Simulation summary

With DFT-PBEsol, we obtain for ScAl₂C₂ [P3̄m1, no. 164] a volume of the unit cell of 57.40 Å³, a number of atoms in the cell of 5 and a volume per atom of 11.48 Å³.
Calculations on Ti₂ZnN [C2/m, no. 12] with PET-OMat-S (machine-learned potential) yield a volume of the unit cell (Z = 2) of 105.5 Å³.
With DFT-r2SCAN, we obtain for calcium magnesium dioxide (CaMgO₂) [R3̄m, no. 166] a volume of the unit cell (hexagonal axes) of 137.8 Å³ and a number of formula units Z of 3.
With DFT-PBE, we obtain for cadmium orthostannate (Cd₂SnO₄) [Pbam, no. 55] a volume of the unit cell of 184.9 Å³ and a number of formula units Z of 2.
With DFT-r2SCAN, we obtain for Pb₂LaTaO₆ [R3̄, no. 148] a volume of the unit cell (hexagonal axes, 30 atoms) of 466.7 Å³.
Calculations on KInTe [Cmcm, no. 63] with HSEsol yield a volume of the unit cell (12 atoms) of 426.0 Å³.
Calculations on Ca₆Ni₈Zn₁₅ [Fm3̄m, no. 225] with DFT-r2SCAN yield a volume of the unit cell of 1877 Å³, a number of formula units Z of 4 and a volume per atom of 16.18 Å³.
Calculations on high-temperature clinoenstatite (magnesium metasilicate) with DFT-r2SCAN yield a volume of the unit cell of 430.4 Å³ and a number of formula units Z of 8.
Calculations on Rb₂Zn₅As₄ [Cmcm, no. 63] with DFT-r2SCAN yield a volume of the unit cell (44 atoms) of 972.0 Å³ and a volume per atom of 22.09 Å³.
Calculations on SrPtPdZn [R3m, no. 160] with BEEF-vdW yield a volume of the unit cell (hexagonal axes) of 272.8 Å³ and a number of atoms in the cell of 12.
Calculations on palladium (Pd) [I4/mmm, no. 139] with MEAM (force field) yield a volume of the unit cell of 29.34 Å³ and a number of atoms in the cell of 2.
With DFT (LDA), we obtain for HfTiN₂O [I4mm, no. 107] a volume of the unit cell (Z = 2) of 151.9 Å³.